Crystal; Symmetry; Method; Remark; Result
kesterite-type copper cobalt tin selenide; -; r2SCAN; -; net moment per formula unit 0.00 μB
Ba3 Ge3 Se1 Sn1; C2/m; r2SCAN; -; magnetic moment 0.00 μB per formula unit
Bi1 Ce2 O2; I4/mmm; PBE; other calculations of this phase find no net moment; total spin moment 2.01 μB per formula unit
Al2 C6 Cr3 Ta5; P3m1; PBE; "doubtful; another spin order may be lower"; total magnetic moment 4.95 μB per formula unit
FeCo2Ni; P4/mmm; PBE; -; net moment per formula unit 6.54 μB
As1 Ca5 Ge1 Na1 O2; Pmma; r2SCAN; -; total magnetic moment 0.00 μB/formula unit
Ac1 Cl4 La3 O4; Pmm2; HSE06; -; total magnetic moment 0.00 μB/formula unit
As2 Li4 Sr1; R-3m; r2SCAN+rVV10; -; M_tot per f.u. 0.00 μB
Ir1 Te6 V2; C2/m; HSE06; other calculations of this phase find no net moment; net moment per formula unit 3.40 μB
Al1 Mn3 Nb2; P63/mmc; r2SCAN; other calculations of this phase find no net moment; net moment 2.71 μB/formula unit
Ge3 In5; I4/mmm; r2SCAN; -; magnetic moment 0.00 μB per formula unit
Co1 Cu5 Pt4; C2/m; BEEF-vdW; another spin order may be lower; M_tot per f.u. 2.64 μB